Simulation summary

* Li2PbGeS4 (I-42m): r²SCAN+rVV10 shear elastic modulus 23 GPa, Young's modulus 59 GPa
* orthorhombic Zn₅Co₃ (Cmmm): r2SCAN shear elastic modulus 56.9 GPa, Young's modulus 150 GPa, Poisson's coefficient ν 0.32, density 8.37 g/cm3, incompressibility K 136 GPa, universal anisotropy index A^U 2.5